formula  symmetry  system  method  remark  result  lab value
Rb2NiTe2  Immm  +2% uniaxial strain along [010], other dimensions held  MACE-MPA-0 (machine-learned potential)  -  lowest q = 0 optical phonon frequency ν_opt (minus sign if imaginary) 41.42 cm⁻¹  -
ceria (cerium dioxide)  -  +4.5% strain applied along the [111] axis  GGA-PBE  -  unit-cell parameter a 5.494 Å; D_calc 6.911 g/cc; average nearest-neighbour interatomic distance 2.347 Å; minimum distance from O to its nearest neighbors 2.347 Å; maximum first-shell O–neighbour separation r_max 2.472 Å; mean ε_trans -1.484 %  unstrained CeO2 (Fm-3m): density 7.13 g/cm³ (298 K); unstrained CeO2 (fluorite, Fm-3m): a = 5.41 Å (X-ray diffraction)
Ta8HgSe  #129  -  r²SCAN+rVV10  -  formation enthalpy -0.1 eV atom⁻¹  -
OsIrB2  #187  -  r²SCAN  -  D_calc 15.97 g/cc; energy above the convex hull of competing phases 39 meV per atom; atomization energy per atom 7.13 eV atom⁻¹; DOS(E_F) 0.32 per eV per atom  -
AgP2BiSe6  #148  sheet, 3-layer stack  PET-OMat-S+D3(BJ) (machine-learned potential)  -  cleavage energy 0.4 J m⁻²  -
SrMg2Sb2  #164  same cell size and shape as CaMg2Sb2  HSE06@PBE  -  theoretical band-gap energy 1.2 eV  -
NiAl  R-3m  -  GGA-PBEsol  -  DOS near E_F (about ±0.2 eV) 0.396 states/eV per atom; average Fermi velocity 6.357 10⁵ m/s; isotropically averaged Drude plasma energy 6.342 eV; free-carrier plasma energy in the ab plane 5.430 eV; c-axis Drude plasma frequency 7.855 eV; bulk resistivity × MFP, directional mean 9.142 10⁻¹⁶ Ω m²  -
Na2PdS2  #71  -  r²SCAN+rVV10  -  D_calc 3.72 g/cc; energy above the convex hull of competing phases 12 meV per atom; atomization energy per atom 3.55 eV atom⁻¹  -
LaSe (lanthanum monoselenide)  #225  same cell size and shape as LaSb  r²SCAN  -  elastic Debye temperature θ_D 194.3 K  unstrained LaSe (NaCl type, Fm-3m): Debye temperature 231 K (calorimetric, from specific heat at helium temperatures)
Sc2GaN3  #71  -  PBEsol on HSE06 bands+SOC  -  isotropically averaged electron mobility μ_e at room temperature 298.9 cm² V⁻¹ s⁻¹; hole mobility at room temperature averaged over x, y and z 132.3 cm² V⁻¹ s⁻¹  -
CsTlSn2Te6  #1  -  r²SCAN  -  D_calc 4.99 g/cc; atomization energy per atom 2.67 eV atom⁻¹  -
ordered AlSb0.5As0.5  #115  -  GGA-PBE  -  bulk elastic modulus 57 GPa  -
LuCl3 (lutetium chloride)  #63  start: r²SCAN  GW (G₀W₀@r²SCAN)  -  theoretical band-gap energy 6.2 eV  -
SnGeF4  P2/c  -  optB86b-vdW  -  D_calc 4.40 g/cc  -
BaLaGaHfO6  #82  -  r²SCAN  -  average volume per atom 13 Å3/atom  -
LaUS3  #62  -  r²SCAN  the magnetic order is undecided  maximum local magnetic moment 2.44 μB; μ_0M 0.00 T; magnitude of the spin polarisation of the Fermi-level density of states 0.0 %; ferromagnetic stabilization energy relative to the lowest competing magnetic order -4 meV per magnetic atom  -
NaCl-type indium antimonide  -  -  r²SCAN+rVV10, from the optical spectrum  -  intraband plasma energy ħω_p 7.80 eV  -
NaRhO2  #166  temperature: 300  Boltzmann equation in PET-MAD, on a structure that the potential relaxed and DFT didn't  -  mean LTC at room temperature (phonon Boltzmann equation, machine-learned force field) 37.24 W m⁻¹ K⁻¹; BTE-calculated κ_latt in the direction of easiest heat flow at room temperature (ML interatomic potential) 50.69 W m⁻¹ K⁻¹; lattice contribution to the thermal conductivity at room temperature, minimized over direction (Boltzmann equation, ML interatomic potential) 10.32 W m⁻¹ K⁻¹; max/min LTC anisotropy at room temperature (MLIP-BTE) 4.91; isotopically pure mean κ_L at room temperature (MLIP, BTE) 37.26 W m⁻¹ K⁻¹; mean ratio of phonon linewidth to phonon frequency at room temperature from the Boltzmann equation with MLIP force constants 1.2 %  -
LuWRe  #74  -  PBEsol with the coupling to phonons  -  Sommerfeld coefficient 4.77 mJ/(mol K²)  -
CoRh2Te4  C2/m  no spin  GGA-PBE  -  average volume per atom 21 Å3/atom  -
CdI2-type MgI2  P-3m1  sheet, 1 layer  LDA  -  cleavage energy 0.2 J m⁻²  -
HfMoCN  #156  -  GGA-PBEsol  -  lowest q = 0 optical phonon frequency ν_opt (minus sign if imaginary) 143.3 cm⁻¹; phonon-limited in-plane resistivity ρ_ab at room temperature 27.45 μΩ cm; phonon-limited resistivity along the c axis at room temperature 264.6 μΩ cm; electron-phonon coupling constant λ 0.426; conduction-electron mean free path at room temperature 4.573 nm  -
ScNiP  #62  -  r²SCAN  -  net spin moment 0.0 μB per atom  -
Ce2V2C3  #12  -  r²SCAN  -  highest Γ-point phonon frequency without LO–TO splitting 630 cm⁻¹; lowest optical phonon frequency 115 cm⁻¹; rms vibrational wavenumber 367 cm⁻¹  -
Sr2CuO2F2  #139  double counting: following, kelvin: 600  PBEsol+DMFT at 600 K, paramagnetic  -  theoretical paramagnetic-phase band gap from dynamical mean-field theory 0.0 eV; DFT+DMFT mass enhancement factor 1.8; Sommerfeld parameter γ per f.u. in dynamical mean-field theory (DMFT) 3.4 mJ/(mol K²); largest screened local moment along one axis from paramagnetic DMFT 0.2 μB; maximum instantaneous local moment along a single axis (DMFT) 0.77 μB  -
CaAl2Si2-type BaCd2As2  -  -  GGA-PBEsol  -  average volume per atom 27 Å3/atom  -
rhombohedral perovskite LAO  -  -  time-dependent LDA  -  energy loss at the strongest EEL peak by time-dependent density functional theory 31.0 eV  -
L12 zirconium trialuminide  -  -  GGA-PBEsol  -  conduction-electron mean free path at room temperature 10.67 nm  -
GePoO4  #88  -  r²SCAN  -  static ε_r 40  -
Sr2NbMoO6  P-1  -  HSE06  -  maximum local magnetic moment 1.51 μB; μ_0M 0.00 T; ferromagnetic stabilization energy relative to the lowest competing magnetic order -96 meV per magnetic atom  -
LiFeAlH6  #182  -  r²SCAN  -  D_calc 2.33 g/cc; energy above the convex hull of competing phases 14 meV per atom; atomization energy per atom 2.87 eV atom⁻¹  -
AgCd(NO2)3  #146  -  r²SCAN  -  formation enthalpy -0.3 eV atom⁻¹  -